Computed values

crystal; symmetry; method; result
Au1 La1 S2; Pbcm, orthorhombic; r²SCAN; "elastic constant (C11) 58.0 GPa; elastic constant (C12) 29.7 GPa; elastic constant (C13) 41.1 GPa; elastic constant (C22) 102 GPa; elastic constant (C23) 55.0 GPa; elastic constant (C33) 105 GPa"
Mg1 Ni1 Si2; P2_1/m, monoclinic; r²SCAN; "elastic constant (C11) 153 GPa; elastic constant (C12) 73.1 GPa; elastic constant (C13) 67.2 GPa; elastic constant (C22) 223 GPa; elastic constant (C23) 77.2 GPa; elastic constant (C33) 260 GPa"
CaPtZnGa2; Imm2; r²SCAN; "elastic constant (C11) 110 GPa; elastic constant (C12) 49.1 GPa; elastic constant (C13) 71.7 GPa; elastic constant (C22) 109 GPa; elastic constant (C23) 83.1 GPa; elastic constant (C33) 127 GPa"
ErCoGa; Pnma; r²SCAN; "elastic constant (C44) 47.9 GPa; elastic constant (C55) 52.1 GPa; elastic constant (C66) 52.6 GPa"